Computed values

| crystal | symmetry | method | Cv(50 K) [J/(mol K)] | Cv(100 K) [J/(mol K)] | Cv(200 K) [J/(mol K)] | Cv(298 K) [J/(mol K)] | Cv(600 K) [J/(mol K)] | Cv(1000 K) [J/(mol K)] |
|---|---|---|---|---|---|---|---|---|
| Rb2LiVS4 | Fddd | r²SCAN+rVV10 | 69.6 | 114.4 | 158.4 | 176.8 | 192.8 | 196.8 |
| P2TeO7 | P-1 | r²SCAN+rVV10 | 27 | 67 | 124 | 160 | 214 | 235 |